At the r2SCAN+rVV10 level, Mg3MnTe4 in P-4m2 shows a CV,m at 50 K of 78.4 J/(mol K), a CV,m at 100 K of 132.8 J/(mol K), a CV,m at 200 K of 176.0 J/(mol K), a CV,m at 298 K of 188.0 J/(mol K), a CV,m at 600 K of 196.8 J/(mol K) and a CV,m at 1000 K of 198.4 J/(mol K). According to DFT-r2SCAN, Ni3ZnB2 in C2/m, no. 12 has an energy above the ground-state hull of 0.0 meV per atom, an energy of cohesion of 4.93 eV atom⁻¹, a DOS at EF of 0.31 per eV per atom, an unrenormalised electronic heat capacity coefficient of 4.44 mJ/(mol K²) and a crystallographic density Dx of 7.93 g/cc. At the DFT-r2SCAN level, K3Ag in Fm-3m, no. 225 shows an energy above the ground-state hull of 165 meV per atom, an energy of cohesion of 1.19 eV atom⁻¹, a DOS at EF of 0.41 per eV per atom, an unrenormalised electronic heat capacity coefficient of 3.88 mJ/(mol K²) and a crystallographic density Dx of 2.10 g/cc. According to DFT-r2SCAN, La8O3N4 in C2/m has an energy above the ground-state hull of 48 meV per atom, an energy of cohesion of 6.00 eV atom⁻¹, a DOS at EF of 0.36 per eV per atom, an unrenormalised electronic heat capacity coefficient of 12.9 mJ/(mol K²) and a crystallographic density Dx of 7.04 g/cc. According to r2SCAN, harmonic, at constant volume, Sc2InSe in P6_3/mmc, no. 194 has a r2SCAN harmonic phonon heat capacity at 298 K of 94.0 J/(mol K). According to DFT-r2SCAN, WRu3 in Pmmn, no. 59 has a CV,m at 50 K of 22.4 J/(mol K), a CV,m at 100 K of 61.6 J/(mol K), a CV,m at 200 K of 87.6 J/(mol K), a CV,m at 298 K of 94.0 J/(mol K), a CV,m at 600 K of 98.4 J/(mol K) and a CV,m at 1000 K of 99.2 J/(mol K). At the r2SCAN+U, quasi-harmonic to first order, at constant pressure, with the electrons' part, if any level, CrGeO4 in C2/m, no. 12 shows a constant-pressure heat capacity Cp at 300 K calculated with r2SCAN+U of 106.2 J/(mol K). At the PBEsol+DMFT level, RhNi7 in Fm-3m (-0.8% biaxial strain in the (001) plane) shows a γel of 106.40 mJ/(mol K²). According to r2SCAN+rVV10, ordered In0.5Al0.5Se in I4/mcm, no. 140 has a vibrational entropy S_vib at T = 50 K of 12.4 J/(mol K), a vibrational entropy S_vib at T = 100 K of 30.8 J/(mol K), a vibrational entropy S_vib at T = 200 K of 57.2 J/(mol K), a vibrational entropy S_vib at T = 298 K of 75.0 J/(mol K), a vibrational entropy S_vib at T = 600 K of 108.4 J/(mol K) and a vibrational entropy S_vib at T = 1000 K of 133.6 J/(mol K). At the DFT-r2SCAN level, LaRuAl11 in C2/m, no. 12 shows an energy above the ground-state hull of 34 meV per atom, an energy of cohesion of 4.14 eV atom⁻¹, a DOS at EF of 0.38 per eV per atom, an unrenormalised electronic heat capacity coefficient of 11.7 mJ/(mol K²) and a crystallographic density Dx of 4.01 g/cc. At the DFT-r2SCAN level, La5PtGa2 in Pbam shows an energy above the ground-state hull of 33 meV per atom, an energy of cohesion of 4.55 eV atom⁻¹, a DOS at EF of 1.08 per eV per atom, an unrenormalised electronic heat capacity coefficient of 20.32 mJ/(mol K²), a crystallographic density Dx of 7.10 g/cc and an E_form (SOC) of -0.674 eV atom⁻¹. According to PBEsol+DMFT, WMoIr2Co4 in Amm2, no. 38 (-0.5% biaxial strain in the (001) plane) has a γel of 26.200 mJ/(mol K²).